Computed values

compound	symmetry	theory	result
TiSn2SiO8	P-1, no. 2	MACE-MPA-0 (machine-learned potential)	volume of the unit cell (12 atoms) 130.1 Å³
anti-Ruddlesden-Popper Sr4Sb2O	-	vdW-DF2	volume of the conventional unit cell 453.3 Å³; number of formula units Z 2
BaAg2GeS4	I222	HSE06	cell volume (Z = 2) 384.7 Å³; volume per atom 24.04 Å³
BaPbTeO6	P312, no. 149	r²SCAN+rVV10	unit-cell volume 147.8 Å³; number of formula units Z 1; volume per atom 16.42 Å³
Ba2ZrTiO6	P4/mmm	PBEsol	unit-cell volume (10 atoms) 136.6 Å³; volume per atom 13.66 Å³
Sc5Te2	Cmcm, no. 63	r2SCAN	unit cell volume 646.0 Å³; number of atoms in the cell 28
Sb8S3	R-3m	vdW-DF3-opt2	volume of the unit cell (hexagonal axes) 915.1 Å³; number of formula units Z 3; volume per atom 27.73 Å³
CsKLi2Te2	P-3m1	vdW-DF	unit cell volume 210.2 Å³; number of formula units Z 1